Simulation summary

Na2MgC2O6 (R-3) by PET-MAD-S 1.6 (machine-learned potential) → unit cell volume (hexagonal axes, Z = 3) 341.5 Å³
AgBi2Se3Cl (C2/m) by r2SCAN+rVV10 → unit cell volume (Z = 4) 753.5 Å³
Pd2RhS2 (Ibam) by r2SCAN → unit cell volume 309.8 Å³, number of formula units Z 4, volume per atom 15.49 Å³
Te2Se (Pnnm) by rev-vdW-DF2 → unit cell volume 196.2 Å³, number of formula units Z 2
YAH (YAlO3) by PBEsol → unit cell volume (10 atoms) 116.7 Å³
Nb3Co (Pm-3n) by WC → unit cell volume 126.7 Å³, number of formula units Z 2
Sc2Mo2C3 (C2/m) by r2SCAN → unit cell volume 182.1 Å³, number of formula units Z 2
SnO2 (P6_422) by MACE-MPA-0+D3(BJ) (machine-learned potential) → unit cell volume 202.7 Å³, number of atoms in the cell 9, volume per atom 22.52 Å³
BaYAs (I4/mmm) by PBEsol → unit cell volume 357.6 Å³, number of atoms in the cell 12, volume per atom 29.80 Å³
beta-Sn (I4_1/amd) by PBE → unit cell volume (4 atoms) 112.7 Å³
ZnAl2C (R-3m) by r2SCAN → unit cell volume (hexagonal axes, 12 atoms) 175.5 Å³
ZnInAsTe (R3m) by PBEsol → unit cell volume (hexagonal axes, 12 atoms) 337.4 Å³
Mg4CdTe5 (I-4) by HSEsol → unit cell volume 664.6 Å³, number of formula units Z 2
layered perovskite K2SrTa2O7 by PET-MAD-S 1.6 (machine-learned potential) → unit cell volume 345.5 Å³, number of atoms in the cell 24, volume per atom 14.39 Å³
Ta3CN2 (C2/m) by r2SCAN → unit cell volume (24 atoms) 261.4 Å³
Al4BNAs4 (R3m) by PBEsol → unit cell volume (hexagonal axes, Z = 3) 546.3 Å³, volume per atom 18.21 Å³
WRu2Cu (Pmmm) by optB88-vdW → unit cell volume (4 atoms) 55.92 Å³
Nd3BiTe2 (Cmmm) by r2SCAN+rVV10 → unit cell volume (Z = 4) 777.8 Å³
AgZnGaAl2 (I4mm) by PBEsol+D3 → unit cell volume 175.6 Å³, number of formula units Z 2
BS (P-3m1) by rVV10 → unit cell volume 56.21 Å³, number of formula units Z 2, volume per atom 14.05 Å³
Ga4Te2SeS (P3m1) by PBE+D3(BJ) → unit cell volume 212.1 Å³, number of formula units Z 1
SiAsPO7 (P2_1) by PBE → unit cell volume 208.9 Å³, number of formula units Z 2
Mg5Y (P2/m) by PBEsol → unit cell volume 144.1 Å³, number of formula units Z 1
La2Au3Al4Ge (P-4m2) by PET-OMat-S (machine-learned potential) → unit cell volume 209.8 Å³, number of atoms in the cell 10, volume per atom 20.98 Å³